DFT results

Calculations on orthorhombic BaYCo4O7 (Y-114) (Cmc21, orthorhombic) with PBE+U yield a volume of the conventional unit cell of 730.1 Å³ and a number of atoms in the cell of 52.
With PBE, we obtain for trigonal SrNb2CN2 (P-3m1, trigonal) a volume of the conventional unit cell (6 atoms) of 76.02 Å³ and a volume per atom of 12.67 Å³.
With rev-vdW-DF2, we obtain for monoclinic InGaAlTe3 (Cm, monoclinic) a volume of the conventional unit cell of 780.1 Å³ and a number of atoms in the cell of 24.
With LDA, we obtain for C54 titanium digermanide (Fddd, orthorhombic) a volume of the conventional unit cell (Z = 8) of 361.9 Å³.